Simulation summary

Calculations on ordered SrSe0.75S0.25 in P2/c, #13 with r²SCAN+rVV10 yield a mean Bader charge (Sr) of 1.51 e, a mean Bader charge (Se) of -1.50 e and a mean Bader charge (S) of -1.54 e.

With r²SCAN+rVV10, we obtain for a-Si-B-O-N (cation ratio Si:B = 60:40, N/(N+O) = 0.46) (remark: a learned potential made the glass) a harmonic heat capacity (500 K) of 1.05 J/(g K) and a harmonic heat capacity (600 K) of 1.14 J/(g K).

Calculations on the barium copper fluoride Ba6Cu11F34 in P-1, #2 with r²SCAN+U yield an electrons per atom (filled shells, Ba 5p) of 6.0, a band centre from the valence band top (filled shells, Ba 5p) of -9.84 eV, an electrons per atom (filled shells, Cu 3d) of 9.1, a band centre from the valence band top (filled shells, Cu 3d) of -2.87 eV, an electrons per atom (filled shells, F 2p) of 5.8 and a band centre from the valence band top (filled shells, F 2p) of -2.91 eV.

With r²SCAN+rVV10, we obtain for a Cu2GeTe3(010)/Ag3PO4(110) junction (remark: this method failed a lab check: work of separation) a work of separation of 0.83 J/m².

Calculations on the strontium nickel ruthenium germanide SrNiRuGe2 in I-4m2, #119 (+1.6% equibiaxial strain in (100)) with PET-OMat-S (machine-learned potential) yield an energy relative to the unstrained cell of 3.781 meV/atom and a mean in-plane stress, positive in tension of 1.929 GPa.

Calculations on a CuPN2(110)/WSe2(0001) junction, coincidence cell 2 with r²SCAN+rVV10 yield a work of separation of 0.434 J/m², a shortest distance across of 2.69 Å and an interface dipole of 0.434 eV.

Calculations on the (001) facet of Ga2Si2O7 in P2_1/c, #14 (outermost layer a half layer of O, subsurface GaO, from the bulk band edges) with r2SCAN yield a surface electron affinity of 4.63 eV.

Calculations on SrSiF in R-3m with r2SCAN yield an energy above hull of 56 meV/atom, a cohesive energy of 4.72 eV/atom and a density of 3.60 g/cm³.

With vdW-DF2, we obtain for hexavanadium tridecaoxide in C2/m, #12 a formation energy of -2.66 eV/atom. In experiments on it, the formation enthalpy is -4420 kJ/mol (298 K).

With r2SCAN, we obtain for LaNi2BiAs in P4/nmm a nearest neighbours (Ni–As) of 2.41 Å, a nearest neighbours (Ni–Bi) of 2.60 Å and a nearest neighbours (La–As) of 3.20 Å.

With vdW-DF-cx+U, we obtain for NiZrO3 in R-3 a net magnetic moment of 0.40 μB/atom.

Calculations on SrCu3 intermetallic in Pmmn, #59 with r2SCAN yield an absorption of a small sphere in water (400 to 700 nm) of 30 μm²/μm³ and an absorption of a small sphere in water (700 to 1350 nm) of 3.7 μm²/μm³.

Calculations on electrons in the conduction band of CuAl2AsSe2 in I-4m2, #119 with r²SCAN+SOC yield a Seebeck coefficient at 900 K (doping 1e+18 per cm³) of -499 μV/K, a Seebeck coefficient at 900 K (doping 1e+19 per cm³) of -311 μV/K and a Seebeck coefficient at 900 K (doping 1e+20 per cm³) of -166 μV/K.

With r2SCAN, we obtain for the sodium mercury oxide Na2HgO2 in I4/mmm, #139 (T/K = 300) a frequency below which heat is carried in 100 nm grains (50%) of 69 cm-1 and a frequency below which heat is carried in 100 nm grains (90%) of 220 cm-1.

With r2SCAN, we obtain for ScTi2Al4 intermetallic in I4/mmm, #139 a bulk modulus of 105 GPa.

With HSE06, we obtain for ZnCoCl4 in C2221 a calculated least direct gap of 4.63 eV.

Calculations on K3AmSb2O6 in P-3m1, #164 with HSE06 yield a calculated band gap of 2.78 eV.

With HSE06, we obtain for the rubidium nickel ruthenium oxide RbNiRu2O8 in C2/m, #12 a sizes of the largest moments within atomic spheres (Ni) of 1.63 μB, a sizes of the largest moments within atomic spheres (Ru) of 0.60 μB and a sizes of the largest moments within atomic spheres (O) of 0.16 μB.

Calculations on Au7Al3 intermetallic in C2/m, #12 (constrained to the Pd7Al3 lattice) with PBEsol yield a density of states within about 0.2 eV of the Fermi level of 0.229 states/eV per atom.

Calculations on a random alloy of Sc0.5In1.5Si2O7 in C2/m with r2SCAN yield a formation energy of -2.74 eV/atom.

Calculations on Pd3Sn intermetallic in Pmmn, #59 with PET-OMAD-S (machine-learned potential) yield a formation energy of -0.52 eV/atom.

Calculations on the lead copper osmium oxide PbCuOsO5 in C2/c, #15 with HSE06 yield a sizes of the largest moments within atomic spheres (Cu) of 0.59 μB, a sizes of the largest moments within atomic spheres (Os) of 0.47 μB and a sizes of the largest moments within atomic spheres (O) of 0.12 μB.

With r2SCAN, we obtain for the (101) surface of SrMgSbF in P4/nmm (ending in Sr over MgF, from the bulk band edges) a surface ionization energy of 3.24 eV.

With AM05, we obtain for rock-salt TaC in Fm-3m (-1% biaxial strain in the (110) plane) (remark: without LO-TO splitting) a highest zone-center phonon frequency of 613 cm-1.

Calculations on La2CoRh intermetallic in Amm2, #38 with r2SCAN yield a field gradient Vzz (Co) of 1.39 ×10²¹ V/m², a field gradient's asymmetry (Co) of 0.46, a quadrupole coupling size (Co) of 14.2 MHz, a highest NQR line (Co) of 2.97 MHz, a field gradient Vzz (Rh) of -7.67 ×10²¹ V/m² and a field gradient's asymmetry (Rh) of 0.80.

With r2SCAN, we obtain for grandidierite (MgAl3SiO6(BO3)) (T/K = 600) a cubic forces at classical thermal displacements percent of harmonic of 18, a four phonon percent of heat carrying phonons scattering of 8 and a tunnelling percent of conductivity of 20.

With r²SCAN+rVV10, we obtain for Sb-121 Mossbauer data on AuSb2As2 in C2/m, #12 an isomer shift against InSb (Sb) of -2.72 mm/s, a quadrupole coupling (Sb) of 1.11 mm/s, a field gradient Vzz (Sb) of -2.53 ×10²¹ V/m² and a field gradient's asymmetry (Sb) of 0.93.

Calculations on the cesium silver bromide CsAg3Br4 in Pm-3m, #221 with PET-OMAD-S (machine-learned potential) yield a formation energy of -0.48 eV/atom.

Calculations on lead(II) sulfide in I4/mmm, #139 with r²SCAN+rVV10 yield a layer electron affinity of 2.52 eV, a layer thickness between outermost nuclei of 2.88 Å, a layer strain when freed of 0.2 %, a layer spacing in the crystal of 6.51 Å and a shortest contact between layers of 3.65 Å.

With r2SCAN, we obtain for alpha-sodium iridate a net magnetic moment of 0.00 μB/atom.

With r²SCAN+rVV10, we obtain for 1L-GaSe supported on NbN(100) a unrelaxed work of separation of 0.862 J/m², a spacing of 2.78 Å, a work function of the contact of 3.15 eV and a change of vacuum level on adding the sheet of 0.551 eV.

With r2SCAN, we obtain for PrBS3 in Pna2_1, #33 a formation energy of -1.47 eV/atom.